Calculated properties

1. Hf₈C₄N (R-3m): r2SCAN real part of the dielectric constant at a wavelength of 633 nm 3.6, imaginary relative permittivity (2nk) at 633 nm 15
2. SrNi2Ga3 (Cmcm): r2SCAN real part of the dielectric constant at a wavelength of 633 nm 1.7, imaginary relative permittivity (2nk) at 633 nm 15
3. Y₅Bi₄Te (I4/m): r2SCAN+rVV10 real part of the dielectric constant at a wavelength of 633 nm 12, imaginary relative permittivity (2nk) at 633 nm 11
4. NbVPd₂ (P4/mmm): r2SCAN real part of the dielectric constant at a wavelength of 633 nm -7.4, imaginary relative permittivity (2nk) at 633 nm 25
5. CaPtIn (Pnma): r2SCAN real part of the dielectric constant at a wavelength of 633 nm -3.7, imaginary relative permittivity (2nk) at 633 nm 12
6. MgNiCuZn (F-43m): r2SCAN real part of the dielectric constant at a wavelength of 633 nm -5.0, imaginary relative permittivity (2nk) at 633 nm 8.7
7. La₆BiSe₃S₂ (C2/m): r2SCAN+rVV10 real part of the dielectric constant at a wavelength of 633 nm 1.8, imaginary relative permittivity (2nk) at 633 nm 3.1
8. Ca₂Ag₂Al (C2/m): r2SCAN real part of the dielectric constant at a wavelength of 633 nm -12, imaginary relative permittivity (2nk) at 633 nm 12